First-principles data

compound	symmetry	case	method	theoretical bandgap [eV]	observed
ZrTeS	P-3m1	-	r2SCAN+rVV10	0.00	-
Gd8O8Br3	C2/m	-	r2SCAN+rVV10	0.26	-
CsAuSb	C2/m	-	HSE06 with spin-orbit coupling	0.24	-
YSc2InN4	I-4m2	on the lattice of YSc2GaN4	LAK	1.32	-
HfP2O6F2	P-3m1	-	r2SCAN+D4	5.51	-
lonsdaleite (carbon)	P6_3/mmc	(0001) slab, 10.4 Å thick hydrogen-passivated film	DFT (PBEsol)	2.47	bulk C (diamond): band gap 5.47 eV (near room temperature)
MnBeSb	R3m	-	DFT (r2SCAN)	0.00	-
Ta2MoReSe2	P4mm	-	DFT (PBE)	0.00	-
LiBe2(BO3)F2	Ccc2	-	r2SCAN+rVV10	6.80	-
antifluorite lithium selenide	-	-1% (111) biaxial strain	GW (G0W0@PBE)	4.48	-
La3AsS3	R3c	-	hybrid DFT (HSE06)	1.45	-
LaAlCO	P4/nmm	-	hybrid DFT (HSE06)	1.89	-
IrSeBr	Pnma	no spin	r2SCAN+D4	0.88	-
CuIrF7	C2/m	-	DFT (r2SCAN)	0.46	-
Li8ZrO6	R-3	-	hybrid DFT (HSE06)	6.72	-
Na3Ba5Pt	I4mm	-	DFT (r2SCAN)	0.00	-